We ran r2SCAN on Hf2ZrGa (P4/mmm) and found that its electric field gradient V_zz at Hf is -9.25 ×10²¹ V/m², its η_Q(Hf) is 0.13, its size of the Hf NMR quadrupolar coupling C_Q is 753 MHz, its frequency of the uppermost Hf NQR line is 161 MHz, its electric field gradient V_zz at Zr is -2.36 ×10²¹ V/m² and its η_Q(Zr) is 0.00.
When V4Ni15Cu (P4/mmm) is calculated with r2SCAN, the electric field gradient V_zz at Cu is 0.79 ×10²¹ V/m², the η_Q(Cu) is 0.00, the size of the Cu NMR quadrupolar coupling C_Q is 4.23 MHz and the frequency of the uppermost Cu NQR line is 2.11 MHz.
When ZnFeSnO4 (P4122) is calculated with r²SCAN+U, the electric field gradient V_zz at Sn is -3.58 ×10²¹ V/m² and the η_Q(Sn) is 0.65.
When TaNi7As2 (I4/mmm) is calculated with r2SCAN, the electric field gradient V_zz at Ta is -0.91 ×10²¹ V/m², the η_Q(Ta) is 0.00, the size of the Ta NMR quadrupolar coupling C_Q is 69.7 MHz, the frequency of the uppermost Ta NQR line is 14.9 MHz, the electric field gradient V_zz at As is 2.79 ×10²¹ V/m² and the η_Q(As) is 0.00.
When LiPd7 (Fm-3m) is calculated with r2SCAN, the electric field gradient V_zz at Li is 0.00 ×10²¹ V/m².
We ran r2SCAN on MgAu3 (I4/mmm) and found that its electric field gradient V_zz at Mg is 0.09 ×10²¹ V/m², its η_Q(Mg) is 0.00, its size of the Mg NMR quadrupolar coupling C_Q is 0.448 MHz and its frequency of the uppermost Mg NQR line is 0.134 MHz.
We ran r2SCAN on Ba8ZnSn2 (C2/m) and found that its electric field gradient V_zz at Zn is 0.69 ×10²¹ V/m², its η_Q(Zn) is 0.44, its size of the Zn NMR quadrupolar coupling C_Q is 2.04 MHz, its frequency of the uppermost Zn NQR line is 0.591 MHz, its electric field gradient V_zz at Sn is -4.39 ×10²¹ V/m² and its η_Q(Sn) is 0.81.
When Y2Cu2Ga (C2/c) is calculated with r2SCAN, the electric field gradient V_zz at Y is 5.29 ×10²¹ V/m², the η_Q(Y) is 0.59, the electric field gradient V_zz at Cu is 4.60 ×10²¹ V/m², the η_Q(Cu) is 0.20, the size of the Cu NMR quadrupolar coupling C_Q is 24.5 MHz and the frequency of the uppermost Cu NQR line is 12.3 MHz.
When YTa2CrC4 (Cmcm) is calculated with r2SCAN, the electric field gradient V_zz at Cr is 3.67 ×10²¹ V/m², the η_Q(Cr) is 0.58, the size of the Cr NMR quadrupolar coupling C_Q is 13.3 MHz and the frequency of the uppermost Cr NQR line is 7.03 MHz.
When La6CoIn2C (R-3) is calculated with r2SCAN, the electric field gradient V_zz at C is -0.09 ×10²¹ V/m² and the η_Q(C) is 0.00.
When BiMgF5 (C2/c) is calculated with r2SCAN, the electric field gradient V_zz at Bi is -20.8 ×10²¹ V/m², the η_Q(Bi) is 0.34, the size of the Bi NMR quadrupolar coupling C_Q is 212 MHz, the frequency of the uppermost Bi NQR line is 35.0 MHz, the electric field gradient V_zz at Mg is 1.22 ×10²¹ V/m² and the η_Q(Mg) is 0.95.
When FeV(PO4)2F2 (P-1) is calculated with r²SCAN+U, the electric field gradient V_zz at Fe is 9.84 ×10²¹ V/m², the η_Q(Fe) is 0.19, the electric field gradient V_zz at V is 6.85 ×10²¹ V/m², the η_Q(V) is 0.24, the size of the V NMR quadrupolar coupling C_Q is 8.61 MHz and the frequency of the uppermost V NQR line is 1.83 MHz.